Calculated properties

* CuNi₂Co in P4/mmm, tetragonal: DFT-r2SCAN mean atomic volume 10.8 Å³/atom
* cesium dibromochloride (CsBr₂Cl) in Pmn2₁, orthorhombic: DD-r2SCANH with spin-orbit coupling theoretical E_gap 4.66 eV
* Cs2SrTl4Bi2 in I4/mmm: DFT-PBE mean atomic volume 43.3 Å³/atom
* Ta₂VC₃ in P3̄m1, trigonal: rev-vdW-DF2 density of states within about 0.2 eV of the Fermi energy 0.420 states/eV per atom
* SrBiCuS3 in P4/nmm: DFT-r2SCAN net magnetization 0.00 μB per atom
* CoCe₂BaS₅ in I4/mcm, tetragonal: DFT-r2SCAN density 5.01 g cm⁻³, ΔE vs. competing phases -4 meV/atom, cohesive energy per atom 5.30 eV atom⁻¹
* Sn₂Rh₄Zr₃ in P6̄2m, hexagonal: DFT-r2SCAN density 9.16 g cm⁻³, ΔE vs. competing phases 168 meV/atom, cohesive energy per atom 5.74 eV atom⁻¹, D(EF) 0.43 per eV per atom
* face-centered cubic lead, pressurized to 2 GPa: DFT (LDA) density of states within about 0.2 eV of the Fermi energy 0.479 states/eV per atom, Fermi-surface average of vF 14.58 10⁵ m/s
* ordered Bi₂Se₁.₅S₁.₅ in P2₁/m, monoclinic: r2SCAN+rVV10 net magnetization 0.00 μB per atom
* Ga2AlAs3 in Cm, -0.5% uniaxial strain along [100]: PW91 theoretical E_gap 0.56 eV
* CaBN in C2/m, monoclinic: DFT-r2SCAN formation enthalpy -1.03 eV atom⁻¹
* europium carbodiimide (EuCN₂) in I4/mcm, tetragonal: r2SCAN+U, with Eu²⁺ and U = 5 eV position of the lowest unoccupied 4f level (r2SCAN+U) 11.6 eV, energy position of the topmost occupied 4f state from r²SCAN+U 1.0 eV
* Al₂YbC₂ in P3̄m1, trigonal: DFT-r2SCAN density 6.64 g cm⁻³, ΔE vs. competing phases -50 meV/atom, cohesive energy per atom 5.32 eV atom⁻¹, D(EF) 0.57 per eV per atom
* ZnSn₃O₄ in Pmm2, orthorhombic: SevenNet-l3i5+D3(BJ) (machine-learned potential) (remark: without LO-TO splitting) ω_max(Γ) 490 cm-1
* gamma-sodium aluminate: DFT-r2SCAN formation enthalpy -2.81 eV atom⁻¹; vs experiment: NaAlO2 (Pna21): formation enthalpy = -1133 kJ/mol (298 K)
* SbF3 in Aea2: PBE0 net magnetization 0.00 μB per atom
* Ba3Ge5 in Cmcm: DFT-r2SCAN theoretical E_gap 0.00 eV
* ordered Sc₀.₅In₀.₅N in P4̄m2, tetragonal, uniaxial strain ε = +2.4% along [001]: DFT-PBEsol theoretical minimum vertical band gap 1.862 eV
* Li3Sr3Fe4N6 in P1: DFT-PBE density 4.10 g cm⁻³, ΔE vs. competing phases 27 meV/atom, cohesive energy per atom 4.32 eV atom⁻¹, D(EF) 0.22 per eV per atom
* gamma-titanium aluminide in P4/mmm, tetragonal, pressurized to 4 GPa: DFT-PBE density of states within about 0.2 eV of the Fermi energy 0.890 states/eV per atom, Fermi-surface average of vF 3.746 10⁵ m/s
* Sr2MnCrO6 in Cmc21: r2SCAN+U density 5.33 g cm⁻³, ΔE vs. competing phases 29 meV/atom
* SrNCl in C2/m, monoclinic: r2SCAN+rVV10 maximum local moment m_max 0.07 Bohr magnetons, μ_0M_s 0.04 T, abs(P(EF)) 43 %, magnetic energy difference ΔE = E_other − EFM (lowest-energy other order) 6.8 meV per magnetic atom
* K2NiSb2 in Cmmm: DFT-r2SCAN density 4.19 g cm⁻³, ΔE vs. competing phases 136 meV/atom, cohesive energy per atom 2.62 eV atom⁻¹, D(EF) 0.52 per eV per atom
* Au₃CsS₂ in P3̄m1, trigonal: DFT-PBEsol hole effective mass (harmonic mean over directions) 0.425 m_e, G_Hill 5.50 GPa, modulus of elasticity (Hill average) 14.28 GPa, elastic stiffness constant C11 24.72 GPa, elastic stiffness constant C12 11.67 GPa